{"compound": "ordered Hf0.5Zr0.5WAg", "space_group": "Imma", "method": "r²SCAN+SOC", "remark": "doubtful: it includes the strain energy of another functional's geometry", "formation energy referenced to the P4/nmm phases of HfWAg and ZrWAg [meV atom⁻¹]": 4.497}